According to r²SCAN, tetragonal ScRh2Ge in I4/mmm, tetragonal has an interband contribution to ε2 at 0.5 eV of 12, an interband contribution to ε2 at 0.75 eV of 14, an interband contribution to ε2 at 1 eV of 14, an interband contribution to ε2 at 1.25 eV of 13, an interband contribution to ε2 at 1.5 eV of 14 and an interband contribution to ε2 at 2 eV of 16. At the r²SCAN level, the (001) surface plane of monoclinic CuNbO3 in C2/m, monoclinic (on: cation) shows a ΔE_ads(CO) at a metal/metalloid cation site of -1.49 eV. According to r2SCAN+rVV10 with HSE06 band edges, cubic ZnTe(110) deposited on orthorhombic Si2CN4(100) has a valence band lineup (ZnTe measured from Si2CN4) of 1.19 eV and a conduction band lineup (ZnTe measured from Si2CN4) of -2.54 eV. At the HSE level, tetragonal NbPt in P4/nmm, tetragonal shows a bulk modulus K of 232 GPa. At the TASK level, trigonal Mg3S2Te in P-3m1, trigonal (-3% uniaxial deformation along [11-20]) shows a calculated Eg (direct) of 2.750 eV. At the r²SCAN level, rhombohedral CaSc2HfS6 in R3, rhombohedral (remark: signs depend on the cell's orientation) shows an ionic contribution to the electro-optic coefficient r11 of -2.47 pm/V, an ionic contribution to the electro-optic coefficient r51 of -1.42 pm/V, an ionic contribution to the electro-optic coefficient r13 of -0.90 pm/V, an ionic contribution to the electro-optic coefficient r22 of -0.61 pm/V, an ionic contribution to the electro-optic coefficient r41 of -0.24 pm/V and an ionic contribution to the electro-optic coefficient r33 of 0.03 pm/V. At the r²SCAN level, tetragonal Ca2Pt3CuSn4 in P-4m2, tetragonal shows a bandwidth of hyperbolic dispersion of 0.00 eV and an absorptive part ε2 of the interband dielectric function averaged from 800 to 2500 nm of 32. At the r²SCAN level, rhombohedral CaHfN2 in R-3m, rhombohedral shows an electron density-of-states effective mass of 0.84 m_0, a CB effective density of states at 300 K of 1.9e+19 cm^-3, a splitting between the lowest and second-lowest conduction bands of 4.69 eV, a mh* of 0.51 m_0, a hole DOS mass mdh of 0.87 m_0 and an effective density of states in the valence band at 300 K of 2e+19 cm^-3. According to r²SCAN, tetragonal MnZnGa in P4/nmm, tetragonal has an enthalpy of formation of -0.05 eV per atom. At the r2SCAN+rVV10 level, monoclinic GaSe in C2/m, monoclinic shows an E_exf per unit area of 15.1 meV/Å². According to r2SCAN+rVV10, monoclinic Ba2Al2Bi3 in C2/m, monoclinic has a 5p orbital population per Ba atom (occupied states) of 6.0, a barium 5p band centre (filled states only, Fermi level at zero) of -14.15 eV, a 3p orbital population per Al atom (occupied states) of 1.9, a 6s orbital population per Bi atom (occupied states) of 1.7, a bismuth 6s band centre (filled states only, Fermi level at zero) of -10.97 eV and a 6p orbital population per Bi atom (occupied states) of 4.0. At the r2SCAN with HSE06 band edges level, Be vacancy in Zn4BeS5 in I-4m2 shows an unpaired-spin count for q = +2 of 0.00, an unpaired-spin count for q = -1 of 1 and an unpaired-spin count for q = -2 of 0.00. At the r2SCAN+rVV10 with HSE06 band edges level, tetragonal CuGaSe2(101) deposited on monoclinic La2SiO5(100) shows a valence band lineup (CuGaSe2 measured from La2SiO5) of 1.88 eV and a conduction band lineup (CuGaSe2 measured from La2SiO5) of -3.00 eV. At the r²SCAN level, orthorhombic LaAuOS in Cmme, orthorhombic shows an energy above hull (E_hull) of 0.0 meV per atom, an atomisation energy per atom of 5.50 eV per atom, a density of 8.16 g/cm3 and a formation energy per atom including spin-orbit coupling of -2.207 eV per atom. According to r2SCAN+rVV10, monoclinic Rb2Pa2PuSe6 in C2/m, monoclinic has a net magnetization of 0.73 Bohr magnetons per atom. At the r2SCAN+rVV10 shifted to the HSE06 gap level, trigonal Cs2LiIrBr6 in P-3m1, trigonal shows an ordinary-ray index of refraction at a wavelength of 589 nm of 1.99 and a refractive index for 589 nm light polarised parallel to the c-axis of 1.98. At the r2SCAN+U shifted to the HSE06 gap level, triclinic Sr5Ca3Mn5Ti3O24 in P1, triclinic shows a n(589 nm) nearly ⊥ bc of 2.63, a refractive index approximately perpendicular to (001) at a wavelength of 589 nm of 2.71 and a RI at 589 nm (vibration direction 5° from b) of 2.72. At the HSE level, Ba2GdSbO6 in P4/mmm (P4/mmm order with 67% unlike pairs) shows a net magnetization of 0.70 Bohr magnetons per atom. According to r2SCAN shifted to the HSE06 gap + SOC, tetragonal Pb(PF6)2 in P-4m2, tetragonal has an optical absorption edge at 1 μm⁻¹ (direct transitions only) of 6.84 eV, a calculated onset energy in excess of the band gap Eg of 0.03 eV, an optical absorption edge at 10 μm⁻¹ (direct transitions only) of 6.88 eV, an α_direct at λ = 589 nm of 0.00 per μm and a theoretical maximum power conversion efficiency of a 0.5 μm thick solar cell from direct absorption of 0.0 %. At the r²SCAN level, monoclinic Cs4RuO5 in C2, monoclinic shows a closest Ru–O contact distance of 1.80 Å and a closest Cs–O contact distance of 2.83 Å. According to r2SCAN with HSE06 band edges, a native O interstitial (O_i) in tetragonal BaWO4 (at the chemical potential limit most favorable to the defect) has a formation energy at the VBM for charge state +3 of -0.12 eV, a formation energy at the VBM for charge state +1 of 1.29 eV, a formation energy at the VBM for charge state 0 of 2.19 eV, a formation energy at the VBM for charge state -1 of 5.20 eV and a formation energy at the VBM for charge state -2 of 8.54 eV. According to GGA-PBEsol, triclinic LaLu3S8 in P1, triclinic has a lowest optical phonon frequency at Γ (imaginary shown as negative) of 55.18 cm^-1, a mean electronic dielectric constant ε∞ of 7.526 and a direction-averaged n(0) of 2.743. According to r2SCAN+rVV10, cubic RuAl(110) on top of enargite-type Cu3PSe4(010) (remark: this method failed a lab check: work of separation) has an interface separation energy of 1.94 J m-2. At the r²SCAN level, orthorhombic NiRhCu6 in Amm2, orthorhombic shows an unscreened free-electron (Drude) plasma energy of 4.07 eV, a smallest eigenvalue of the unscreened plasma frequency tensor of 3.21 eV, a plasmonic quality factor −ε1/ε2 at 633 nm of 0.59, a solar absorptance αs (opaque) of 32 %, a VLT (10 nm film) of 22 % and a bandwidth of hyperbolic dispersion of 0.00 eV.